Simulation summary

VASP (PBEsol with hybrid band edges) predicts that AlSb grown in a hydrogen ambient (10^−1 bar, 400 °C, anion share 0.66) with Zn at a doping level of 10^17.5 cm⁻³ and given a post-growth anneal at 400 °C has a log₁₀(p/cm⁻³) of 17.43, a log10 of the compensating charge density in e/cm³ of 13.03 and a supersaturation Δμ of -0.328 eV.
r2SCAN+rVV10 gives Na$_{3}$LaSb$_{2}$ (space group Amm2) a volume per atom of 29.4 A^3/atom.
derived from perturbation theory for the dielectric response (r2SCAN) gives La1 N2 Sc1 (space group R3̄m) a maximum refractive index n over all polarization directions of 3.71 and a largest principal Born effective charge of Sc of 4.19 e.
hybrid DFT (HSE06) gives RbKBr2 (space group P4/mmm) a calculated bandgap energy of 5.60 eV.